Within HSE06, on the structure from r2SCAN, trigonal BaBi2O6 (space group P-31m, trigonal) is found to have a high-frequency dielectric constant (HSE06) of 3.77.